* K2Ni2US4 [C2/m, monoclinic]: r2SCAN absolute value of the spin moment μS at the Ni site (SOC included) 0.76 μ_B, absolute value of the spin moment μS at the U site (SOC included) 1.50 μ_B, total spin magnetic moment with spin-orbit coupling 0.09 μB per formula unit
* Mg2HfVO6 [P1, triclinic]: r²SCAN+U absolute value of the spin moment μS at the V site (SOC included) 0.77 μ_B, total spin magnetic moment with spin-orbit coupling 1.00 μB per formula unit
* CoSb(PO4)2 [P-1]: r²SCAN+U absolute value of the spin moment μS at the Co site (SOC included) 2.55 μ_B
* K4UNb3O12 [Im-3m]: r²SCAN+U absolute value of the spin moment μS at the U site (SOC included) 0.82 μ_B